Q: What does DFT (LDA) give for the (100) face of intermetallic Mg5Sc3 (I4/mmm) (12.6 Å film)?
A: The work function is 3.21 eV.

Q: What does DFT-r2SCAN give for the (001) face of intermetallic CaPtGa2 (Cmcm) (Ga-terminated, with CaPt beneath)?
A: The work function is 4.20 eV.